First-principles data

ZrSnS2TeSe (space group Pm) (2 + 2 superlattice) was studied in r2SCAN+D3(BJ), where its crystal density equals 5.074 g/cm^3, its mean nearest-neighbour distance equals 2.624 angstrom, its unit-cell parameter a equals 6.702 angstrom, its unit-cell edge length b equals 3.754 angstrom, its unit-cell edge length c equals 25.01 angstrom and its β (conventional cell) equals 90.07 °.